First-principles data

| crystal | symmetry | functional | result |
|---|---|---|---|
| magnesium metavanadate (MgV2O6) | P2_1, No. 4 | DFT (r2SCAN) | electron effective mass mn* (density of states) 3.3 m_e; effective DOS Nc (T = 300 K) 1.5e+20 cm⁻³; energy offset of the second conduction band from the first 0.22 eV; hole mass 2.3 m_e; density-of-states mass md* for holes 4.1 m_e; effective DOS Nv (T = 300 K) 2.1e+20 cm⁻³ |
| CaBiInBr6 | P-31c | r2SCAN+rVV10 | electron effective mass mn* (density of states) 4.0 m_e; effective DOS Nc (T = 300 K) 2e+20 cm⁻³; energy offset of the second conduction band from the first 0.00 eV; hole mass 1.1 m_e; density-of-states mass md* for holes 1.0 m_e; effective DOS Nv (T = 300 K) 2.6e+19 cm⁻³ |
| RaPbF6 | R-3, No. 148 | DFT (r2SCAN) | electron effective mass mn* (density of states) 0.75 m_e; effective DOS Nc (T = 300 K) 1.6e+19 cm⁻³; hole mass 7.7 m_e; density-of-states mass md* for holes 28 m_e; effective DOS Nv (T = 300 K) 3.7e+21 cm⁻³; ΔE(VB1–VB2) 0.00 eV |
| CsCd3Br7 | C2/m | r2SCAN+rVV10 | electron effective mass mn* (density of states) 0.33 m_e; effective DOS Nc (T = 300 K) 4.8e+18 cm⁻³; energy offset of the second conduction band from the first 1.84 eV; hole mass 1.4 m_e; density-of-states mass md* for holes 2.2 m_e; effective DOS Nv (T = 300 K) 8.2e+19 cm⁻³ |
| Pt2Cm2O7 | Fd-3m, No. 227 | DFT (r2SCAN) | electron effective mass mn* (density of states) 1.8 m_e; effective DOS Nc (T = 300 K) 6.2e+19 cm⁻³; energy separation to the next conduction band of the same spin 0.00 eV; hole mass 1.3 m_e; density-of-states mass md* for holes 1.3 m_e; effective DOS Nv (T = 300 K) 3.6e+19 cm⁻³ |
| BaSrAgSb | F-43m, No. 216 | r2SCAN+rVV10 | electron effective mass mn* (density of states) 1.0 m_e; effective DOS Nc (T = 300 K) 2.6e+19 cm⁻³; energy offset of the second conduction band from the first 0.68 eV; hole mass 0.21 m_e; density-of-states mass md* for holes 1.1 m_e; effective DOS Nv (T = 300 K) 3e+19 cm⁻³ |
| TlHgAlF6 | Imma, No. 74 | DFT (r2SCAN) | electron effective mass mn* (density of states) 3.0 m_e; effective DOS Nc (T = 300 K) 1.3e+20 cm⁻³; energy offset of the second conduction band from the first 1.58 eV; hole mass 4.6 m_e; density-of-states mass md* for holes 6.8 m_e; effective DOS Nv (T = 300 K) 4.5e+20 cm⁻³ |
| MgVO3 | Pnma | r2SCAN+U | electron effective mass mn* (density of states) 2.0 m_e; effective DOS Nc (T = 300 K) 7.2e+19 cm⁻³; energy separation to the next conduction band of the same spin 0.64 eV; hole mass 4.1 m_e; density-of-states mass md* for holes 8.6 m_e; effective DOS Nv (T = 300 K) 6.3e+20 cm⁻³ |
| PtCrHfO6 | P4_2nm, No. 102 | DFT (r2SCAN) | electron effective mass mn* (density of states) 2.7 m_e; effective DOS Nc (T = 300 K) 1.1e+20 cm⁻³; energy separation to the next conduction band of the same spin 0.00 eV; E_CBM(opposite spin) − E_CBM 0.94 eV; hole mass 1.3 m_e; density-of-states mass md* for holes 1.3 m_e |
| RbRh(PO4)2 | C2/m | DFT (r2SCAN) | electron effective mass mn* (density of states) 7.2 m_e; effective DOS Nc (T = 300 K) 4.9e+20 cm⁻³; energy separation to the next conduction band of the same spin 0.19 eV; hole mass 10 m_e; density-of-states mass md* for holes 16 m_e; effective DOS Nv (T = 300 K) 1.6e+21 cm⁻³ |
| NaYP2S6 | P-1, No. 2 | DFT (r2SCAN) | electron effective mass mn* (density of states) 1.3 m_e; effective DOS Nc (T = 300 K) 3.7e+19 cm⁻³; energy offset of the second conduction band from the first 0.29 eV; hole mass 2.1 m_e; density-of-states mass md* for holes 4.8 m_e; effective DOS Nv (T = 300 K) 2.6e+20 cm⁻³ |
| Li6Zr6HCl18 | P1, No. 1 | DFT (r2SCAN) | electron effective mass mn* (density of states) 5.2 m_e; effective DOS Nc (T = 300 K) 2.9e+20 cm⁻³; energy separation to the next conduction band of the same spin 0.67 eV; E_CBM(opposite spin) − E_CBM 0.62 eV; hole mass 40 m_e; density-of-states mass md* for holes 13 m_e |